DFT results

According to Boltzmann equation in r2SCAN, with Si's mass set to 70, stannite-type Cu2ZnSiTe4 (temperature: 300, mass of: Si, mass: 70.0) has a share of the lattice thermal conductivity that is tunnelling between modes at 300 K by the Boltzmann equation in r2SCAN, with one element's mass changed of 1.33 %, a share of the heat-carrying phonons' scattering that is by four-phonon collisions at 300 K by the Boltzmann equation in r2SCAN, with one element's mass changed of 15.4 %, a free path beyond which half of the heat is carried at 300 K by the Boltzmann equation in r2SCAN, with one element's mass changed of 157.7 nm, a lattice thermal conductivity along a at 300 K by the Boltzmann equation in r2SCAN, with one element's mass changed of 9.56 W/(m K), a lattice thermal conductivity along b at 300 K by the Boltzmann equation in r2SCAN, with one element's mass changed of 9.56 W/(m K) and a lattice thermal conductivity along c at 300 K by the Boltzmann equation in r2SCAN, with one element's mass changed of 7.95 W/(m K). At the Boltzmann equation in r2SCAN, with W's mass set to 96 level, Al2WO6 [P42/mnm] (temperature: 300, mass of: W, mass: 96.0) shows a share of the lattice thermal conductivity that is tunnelling between modes at 300 K by the Boltzmann equation in r2SCAN, with one element's mass changed of 3.79 %, a share of the heat-carrying phonons' scattering that is by four-phonon collisions at 300 K by the Boltzmann equation in r2SCAN, with one element's mass changed of 3.5 %, a free path beyond which half of the heat is carried at 300 K by the Boltzmann equation in r2SCAN, with one element's mass changed of 41.8 nm, a lattice thermal conductivity along a at 300 K by the Boltzmann equation in r2SCAN, with one element's mass changed of 16.74 W/(m K), a lattice thermal conductivity along b at 300 K by the Boltzmann equation in r2SCAN, with one element's mass changed of 16.74 W/(m K) and a lattice thermal conductivity along c at 300 K by the Boltzmann equation in r2SCAN, with one element's mass changed of 14.60 W/(m K).